According to r2SCAN, KAs4O6(N3) [P6/mmm] has a bulk over shear modulus of 2.62, a longitudinal sound speed of 4.18 km/s, a transverse sound speed of 2.10 km/s, a mean sound speed of 2.36 km/s, a Debye temperature of 277 K and a minimum lattice thermal conductivity of 0.73 W/(m K).
According to r2SCAN+rVV10, tetragonal calcium hydride iodide [P4/nmm, #129] has a bulk over shear modulus of 1.42, a longitudinal sound speed of 3.47 km/s, a transverse sound speed of 2.09 km/s, a mean sound speed of 2.31 km/s, a Debye temperature of 240 K and a minimum lattice thermal conductivity of 0.52 W/(m K).
At the r2SCAN level, monoclinic Mn$_{3}$Zr$_{2}$Si$_{4}$ [P2$_{1}$/c, #14] (remark: metallic, and in good metals electrons carry most of the heat) shows a bulk over shear modulus of 1.40, a longitudinal sound speed of 6.37 km/s, a transverse sound speed of 3.85 km/s, a mean sound speed of 4.25 km/s, a Debye temperature of 516 K and a minimum lattice thermal conductivity of 1.3 W/(m K).
At the r2SCAN level, tetragonal Zn$_{4}$AgCa$_{2}$Si$_{3}$ [P-4m2, #115] (remark: metallic, and in good metals electrons carry most of the heat) shows a bulk over shear modulus of 1.83, a longitudinal sound speed of 5.21 km/s, a transverse sound speed of 2.93 km/s, a mean sound speed of 3.26 km/s, a Debye temperature of 370 K and a minimum lattice thermal conductivity of 0.89 W/(m K).
According to r2SCAN, Ca2Zn3 [Cmcm] (remark: metallic, and in good metals electrons carry most of the heat) has a bulk over shear modulus of 2.31, a longitudinal sound speed of 3.97 km/s, a transverse sound speed of 2.08 km/s, a mean sound speed of 2.33 km/s, a Debye temperature of 242 K and a minimum lattice thermal conductivity of 0.55 W/(m K).
At the r2SCAN level, tetragonal ZnAu$_{2}$Pd$_{5}$ [I4/mmm, #139] (remark: metallic, and in good metals electrons carry most of the heat) shows a bulk over shear modulus of 3.45, a longitudinal sound speed of 4.23 km/s, a transverse sound speed of 1.93 km/s, a mean sound speed of 2.18 km/s, a Debye temperature of 261 K and a minimum lattice thermal conductivity of 0.73 W/(m K).
At the r2SCAN level, tetragonal strontium metatantalate [P4/mmm, #123] shows a bulk over shear modulus of 2.14, a longitudinal sound speed of 6.92 km/s, a transverse sound speed of 3.71 km/s, a mean sound speed of 4.15 km/s, a Debye temperature of 516 K and a minimum lattice thermal conductivity of 1.4 W/(m K).
At the r2SCAN level, triclinic Pt$_{2}$Sr$_{13}$ [P-1, #2] (remark: metallic, and in good metals electrons carry most of the heat) shows a bulk over shear modulus of 1.65, a longitudinal sound speed of 2.74 km/s, a transverse sound speed of 1.59 km/s, a mean sound speed of 1.76 km/s, a Debye temperature of 143 K and a minimum lattice thermal conductivity of 0.24 W/(m K).
According to r2SCAN+rVV10, Sr2CaTe3 [Immm] has a bulk over shear modulus of 1.57, a longitudinal sound speed of 3.88 km/s, a transverse sound speed of 2.28 km/s, a mean sound speed of 2.53 km/s, a Debye temperature of 229 K and a minimum lattice thermal conductivity of 0.44 W/(m K).
At the r2SCAN level, HfZrRhCu [Amm2] (remark: metallic, and in good metals electrons carry most of the heat) shows a bulk over shear modulus of 5.46, a longitudinal sound speed of 4.21 km/s, a transverse sound speed of 1.62 km/s, a mean sound speed of 1.83 km/s, a Debye temperature of 210 K and a minimum lattice thermal conductivity of 0.61 W/(m K).
At the r2SCAN+rVV10 level, orthorhombic PN$_{4}$H$_{8}$Cl [Pbcn, #60] shows a bulk over shear modulus of 2.29, a longitudinal sound speed of 4.18 km/s, a transverse sound speed of 2.20 km/s, a mean sound speed of 2.46 km/s, a Debye temperature of 342 K and a minimum lattice thermal conductivity of 1.0 W/(m K).
According to r2SCAN, monoclinic CrYLaN$_{4}$ [P2$_{1}$/m, #11] has a bulk over shear modulus of 3.12, a longitudinal sound speed of 5.30 km/s, a transverse sound speed of 2.51 km/s, a mean sound speed of 2.83 km/s, a Debye temperature of 346 K and a minimum lattice thermal conductivity of 0.97 W/(m K).
According to r2SCAN, orthorhombic BiMg$_{5}$La$_{6}$ [Cmmm, #65] (remark: metallic, and in good metals electrons carry most of the heat) has a bulk over shear modulus of 1.90, a longitudinal sound speed of 3.54 km/s, a transverse sound speed of 1.97 km/s, a mean sound speed of 2.20 km/s, a Debye temperature of 207 K and a minimum lattice thermal conductivity of 0.42 W/(m K).
According to r2SCAN+rVV10, C18H20CuN2O4 [P-1] has a bulk over shear modulus of 2.45, a longitudinal sound speed of 3.51 km/s, a transverse sound speed of 1.80 km/s, a mean sound speed of 2.02 km/s, a Debye temperature of 293 K and a minimum lattice thermal conductivity of 0.94 W/(m K).
According to r2SCAN, tetragonal Zn$_{2}$LiRbO$_{3}$ [P4$_{2}$/mnm, #136] has a bulk over shear modulus of 2.18, a longitudinal sound speed of 5.17 km/s, a transverse sound speed of 2.76 km/s, a mean sound speed of 3.08 km/s, a Debye temperature of 390 K and a minimum lattice thermal conductivity of 1.1 W/(m K).
At the r2SCAN level, hexagonal InPt$_{2}$Sb [P-6m2, #187] (remark: metallic, and in good metals electrons carry most of the heat) shows a bulk over shear modulus of 3.06, a longitudinal sound speed of 3.99 km/s, a transverse sound speed of 1.90 km/s, a mean sound speed of 2.14 km/s, a Debye temperature of 233 K and a minimum lattice thermal conductivity of 0.58 W/(m K).
According to r2SCAN, cubic Be$_{13}$Pr [Fm-3c, #226] (remark: metallic, and in good metals electrons carry most of the heat) has a bulk over shear modulus of 0.88, a longitudinal sound speed of 9.47 km/s, a transverse sound speed of 6.36 km/s, a mean sound speed of 6.95 km/s, a Debye temperature of 964 K and a minimum lattice thermal conductivity of 2.7 W/(m K).
At the r2SCAN level, tetragonal GaTi$_{4}$Sb [P4/mcc, #124] (remark: metallic, and in good metals electrons carry most of the heat) shows a bulk over shear modulus of 1.61, a longitudinal sound speed of 5.84 km/s, a transverse sound speed of 3.40 km/s, a mean sound speed of 3.77 km/s, a Debye temperature of 429 K and a minimum lattice thermal conductivity of 1.0 W/(m K).
According to r2SCAN+rVV10, monoclinic Bi$_{2}$La$_{4}$PTe [P2/m, #10] (remark: metallic, and in good metals electrons carry most of the heat) has a bulk over shear modulus of 1.77, a longitudinal sound speed of 3.90 km/s, a transverse sound speed of 2.21 km/s, a mean sound speed of 2.46 km/s, a Debye temperature of 228 K and a minimum lattice thermal conductivity of 0.45 W/(m K).
At the r2SCAN level, tetragonal Ga$_{2}$Ni$_{9}$Mn [P4/mmm, #123] (remark: metallic, and in good metals electrons carry most of the heat) shows a bulk over shear modulus of 2.13, a longitudinal sound speed of 5.93 km/s, a transverse sound speed of 3.19 km/s, a mean sound speed of 3.56 km/s, a Debye temperature of 475 K and a minimum lattice thermal conductivity of 1.4 W/(m K).
According to r2SCAN, tetragonal In$_{3}$Sc$_{2}$Ca [P4/mmm, #123] (remark: metallic, and in good metals electrons carry most of the heat) has a bulk over shear modulus of 2.18, a longitudinal sound speed of 4.09 km/s, a transverse sound speed of 2.18 km/s, a mean sound speed of 2.44 km/s, a Debye temperature of 251 K and a minimum lattice thermal conductivity of 0.56 W/(m K).
According to r2SCAN, tetragonal AlCu$_{5}$P [P4/mmm, #123] (remark: metallic, and in good metals electrons carry most of the heat) has a bulk over shear modulus of 2.51, a longitudinal sound speed of 5.52 km/s, a transverse sound speed of 2.81 km/s, a mean sound speed of 3.15 km/s, a Debye temperature of 402 K and a minimum lattice thermal conductivity of 1.1 W/(m K).
According to r2SCAN, cubic Ag$_{4}$SO$_{4}$Te [P2$_{1}$3, #198] has a bulk over shear modulus of 2.74, a longitudinal sound speed of 3.16 km/s, a transverse sound speed of 1.57 km/s, a mean sound speed of 1.76 km/s, a Debye temperature of 205 K and a minimum lattice thermal conductivity of 0.54 W/(m K).
At the r2SCAN level, tetragonal ZnMo$_{4}$Nb$_{5}$ [P4/mmm, #123] (remark: metallic, and in good metals electrons carry most of the heat) shows a bulk over shear modulus of 2.78, a longitudinal sound speed of 5.79 km/s, a transverse sound speed of 2.86 km/s, a mean sound speed of 3.21 km/s, a Debye temperature of 375 K and a minimum lattice thermal conductivity of 0.99 W/(m K).